Calculated properties

At the r²SCAN+D3(BJ) level, RbNaMgO2 (#15) (under biaxial strain of -1.5% in the (001) plane) shows a static dielectric constant of 9.5.
According to r²SCAN, CdZnS2 (#115) has a static dielectric constant of 9.0.
According to r²SCAN+U and HSE06, NiRhF6 (#148) has a static dielectric constant of 5.2.
At the r²SCAN level, 4H-ZnSe (#186) shows a static dielectric constant of 9.4. In the lab, ZnSe (F-43m) shows a static permittivity of 8.7.
At the r²SCAN level, RbIO3 (R3m) (on the lattice of CsIO3) shows a static dielectric constant of 9.9.
According to r²SCAN and r²SCAN+rVV10, Sr6P3N (#148) has a static dielectric constant of 12.1.
At the GGA-PBEsol level, AgBO2 (#12) shows a static dielectric constant of 6.8.
According to r²SCAN and HSE06, Gd(SO4)(OH) (P21/c) has a static dielectric constant of 10.0.
According to r²SCAN and r²SCAN+rVV10, Bi2Te2S (R3m) has a static dielectric constant of 80.1.
According to r²SCAN and HSE06, Cs2Co3S4 (#72) has a static dielectric constant of 8.3.
According to r²SCAN and r²SCAN+rVV10, Ge2SiAs3 (#12) has a static dielectric constant of 12.2.
According to r²SCAN, Mg2SiO4 (#164) (ε_[1-100] = -1.2%, uniaxial) has a static dielectric constant of 7.4. Experiment gives unstrained Mg2SiO4 (forsterite, Pnma) a static permittivity of 6.2 (298 K).
At the r²SCAN level, BaSe2O5 (#14) shows a static dielectric constant of 9.4.
According to GGA-PBEsol, RhAsTe (#29) (remark: doubtful) has a static dielectric constant of 31.3.
At the r²SCAN and r²SCAN+rVV10 level, K3BiS3 (P213) shows a static dielectric constant of 7.8.
According to r²SCAN, Ba4TeSe3 (#166) has a static dielectric constant of 12.2.
At the r²SCAN level, high-temperature La2WO6 shows a static dielectric constant of 21.6.
According to GGA-PBEsol, Ca2V2O7 (#2) (+3% strain along the [010] axis, no transverse cell relaxation) has a static dielectric constant of 15.7.
At the r²SCAN and r²SCAN+rVV10 level, In7Te10 (#155) shows a static dielectric constant of 12.1.
According to r²SCAN, AgInSiS4 (I-4) has a static dielectric constant of 8.7.
At the r²SCAN and HSE06 level, Gd2OS2 (#14) shows a static dielectric constant of 17.3.
At the r²SCAN0 level, Sr6ScAl(BO3)6 (#148) shows a static dielectric constant of 9.5.
At the r²SCAN level, half-Heusler ZrRhBi (under biaxial strain of -2% in the (001) plane) shows a static dielectric constant of 23.5.
According to r²SCAN+U and HSE06, MnTi2GeO6 (#146) has a static dielectric constant of 32.9.